Within HSE06 hybrid DFT, Na3U2VS6 (C2/m) is found to have a calculated minimum direct energy gap of 1.12 eV.

Within B3LYP, ZnB2GeO6 (R-3) is found to have an incompressibility of 169 GPa.

Mg3Pt2Zn4 (P-3m1, trigonal) was studied in r2SCAN meta-GGA, where its R(450 nm) equals 43 %, its R(550 nm) equals 44 %, its R(633 nm) equals 77 % and its R(650 nm) equals 80 %.

Within r2SCAN meta-GGA, Rh2Pt6Sn (P42/mnm, tetragonal) is found to have a real part of the relative permittivity at 633 nm of -14 and an imaginary part of the dielectric constant at a wavelength of 633 nm of 23.

Within r2SCAN meta-GGA, Sc3As2Te (P63/mmc, hexagonal) is found to have a width of the energy range where the principal components of Re ε differ in sign of 0.37 eV and an interband ε_2 averaged over 800–2500 nm of 13.

Within r2SCAN meta-GGA, Y3Cu4Ge2Si2 (Immm, orthorhombic) is found to have a spectral position of the reflectivity minimum of 550 nm and a R_min at the reflectivity dip of 45 %.

SrMnZrN3 (P21/m, monoclinic) was studied in HSE06 hybrid DFT, where its calculated E_g equals 1.21 eV.

antiperovskite Y3InC was studied in r2SCAN+SOC (remark: The undoped crystal's own electrons and holes change the coefficient by 10 μV/K or more up to 10²⁰ per cm³ at 300 K, up to 10²⁰ at 600 K and up to 10²¹ at 900 K, and the second set's often at heavier doping and lower temperature too. Those values, of which some even have their sign reversed, hang on the overlap, and on giving electrons and holes the same relaxation time. r2SCAN can close a real gap. HSE06 gives these bands no gap), where its Seebeck coefficient S (undoped, DOS scattering, 300 K) equals 14 μV/K, its Seebeck coefficient S (undoped, DOS scattering, 600 K) equals 2 μV/K and its Seebeck coefficient S (undoped, DOS scattering, 900 K) equals -13 μV/K.

TlCuCl2F (I4/mcm, tetragonal) was studied in r2SCAN meta-GGA, where its m_e* in the ab plane equals 9.1 m_e and its electron effective mass along [001] equals 1.3 m_e.

Cs2LiScAs2 (Ibam) was studied in r2SCAN+rVV10, where its occupied As 4p band center relative to the valence band maximum equals -1.25 eV.

Ca2SiSe4 (P21/m, monoclinic) was studied in r2SCAN+rVV10, where its mean atomic volume equals 25.1 Å³/atom.

MgY2F8 (C2/m, monoclinic) (ε = +3% along [010], all other strain components zero) was studied in r2SCAN meta-GGA, where its lowest zone-center optical phonon frequency (negative if imaginary) equals 113.9 cm-1, its ε_∞ (isotropic average) equals 2.239 and its zero-frequency electronic refractive index (directional average) equals 1.496.

Within DFT (PBEsol), Co2PtNi (P4/mmm, tetragonal) ((001) in-plane biaxial strain of -0.8%) is found to have a calculated E_g of 0.00 eV.

Y2CuSn (P21/m, monoclinic) was studied in r2SCAN meta-GGA, where its calculated E_g equals 0.00 eV.

Within r2SCAN+rVV10 and r2SCAN, Ag2WSe4 (I-42m, tetragonal) is found to have a max. thickness-shear k² of 0.4 %, a largest thin-film piezoelectric coefficient e_31,f of 0.06 C m⁻² and a largest energy harvesting figure of merit e_31,f²/ε of 0.06 GPa.

Within r2SCAN+rVV10, KLiNpCl6 (P-31c) is found to have a net spin moment of 0.33 Bohr magnetons per atom.